Formula; Symmetry; Method; Absorption cross section per unit volume of a small sphere in water from 400 to 700 nm [μm²/μm³]; Absorption cross section per unit volume of a small sphere in water from 700 to 1350 nm [μm²/μm³]
Ag4Au2In3; P-1; r²SCAN; 13; 2.6
Nb3AuC2; P6_3/mmc; r²SCAN; 15; 4.1
ScMg2CSb; P4/mmm; r²SCAN; 11; 3.3
La2AlGe3; Pmm2; r²SCAN; 19; 4.5
La2CuAl; P21/m; r²SCAN; 19; 4.3
Sc3Pd4In4; Immm; r²SCAN; 20; 4.3
Ta2Cr3Si; R-3m; r²SCAN; 11; 3.2
Sr2Zn5Al; Cmcm; r²SCAN; 23; 4.3
Mg3Pt3In; R-3m; r²SCAN; 25; 4.4
Hf2TiNbC4; P2/m; r²SCAN; 10; 10
Zn2Ga5; R-3m; r²SCAN; 5.8; 1.1
Mg6RhAg5; Immm; r²SCAN; 18; 2.5
Tb2Mg3Ni2; Cmmm; r²SCAN; 19; 3.9
Ca3Au4Al7; C2/m; r²SCAN; 17; 3.9
La2Ir4ZnAs3; P-4m2; r²SCAN; 13; 5.3
Ca6PdPt5; Cmmm; r²SCAN; 30; 3.2